DFT results

We ran r²SCAN on NbVW2 (Immm) and found that its unit cell volume is 125.5 Å³ and its number of atoms in the cell is 8.
We ran r²SCAN on Nb3As2Se5 (P4_2/mnm, no. 136) and found that its unit cell volume (40 atoms) is 768.0 Å³.